First-principles data

Ba2TeSe5 [#8] was studied in r²SCAN + SOC (remark: The undoped crystal's own electrons and holes change the coefficient by 10 μV/K or more up to 10¹⁸ per cm³ at 600 K and up to 10¹⁹ at 900 K, and the second set's often at heavier doping and lower temperature too. Those values, of which some even have their sign reversed, hang on the gap, and on giving electrons and holes the same relaxation time. r2SCAN usually makes a gap too narrow. HSE06 gives these bands a gap of 0.99 eV), where its intrinsic thermopower along the most conductive direction at 600 K equals -54 uV/K, its intrinsic thermopower along the most conductive direction at 900 K equals -100 uV/K, its intrinsic Seebeck coefficient along the second most conductive axis at 600 K equals -68 uV/K and its intrinsic Seebeck coefficient along the second most conductive axis at 900 K equals -136 uV/K.
Within r²SCAN + SOC, La4Se7S [#1] (remark: The undoped crystal's own electrons and holes change the coefficient by 10 μV/K or more up to 10¹⁹ per cm³ at 600 K and up to 10¹⁹ at 900 K, and the second set's often at heavier doping and lower temperature too. Those values hang on the gap, and on giving electrons and holes the same relaxation time. r2SCAN usually makes a gap too narrow) is found to have a thermoelectric power of the undoped crystal at room temperature of 282 uV/K, a thermoelectric power of the undoped crystal at 600 K of 196 uV/K and a thermoelectric power of the undoped crystal at 900 K of 161 uV/K.
Within r²SCAN + SOC, Ge2TeSe [#160] (remark: The undoped crystal's own electrons and holes change the coefficient by 10 μV/K or more up to 10¹⁸ per cm³ at 300 K, up to 10¹⁹ at 600 K and up to 10²⁰ at 900 K, and the second set's often at heavier doping and lower temperature too. Those values, of which some even have their sign reversed, hang on the gap, and on giving electrons and holes the same relaxation time. r2SCAN usually makes a gap too narrow. HSE06 gives these bands a gap of 0.30 eV) is found to have a thermoelectric power of the undoped crystal at room temperature of -92 uV/K, a thermoelectric power of the undoped crystal at 600 K of -89 uV/K and a thermoelectric power of the undoped crystal at 900 K of -88 uV/K.
perovskite LiNiH3 was studied in r²SCAN + SOC (remark: The undoped crystal's own electrons and holes change the coefficient by 10 μV/K or more up to 10²¹ per cm³ at 300 K, up to 10²¹ at 600 K and up to 10²¹ at 900 K, and the second set's often at heavier doping and lower temperature too. Those values, of which some even have their sign reversed, hang on the overlap, and on giving electrons and holes the same relaxation time. r2SCAN can close a real gap. HSE06 gives these bands no gap), where its thermoelectric power of the undoped crystal at room temperature equals -1 uV/K, its thermoelectric power of the undoped crystal at 600 K equals -4 uV/K and its thermoelectric power of the undoped crystal at 900 K equals -5 uV/K.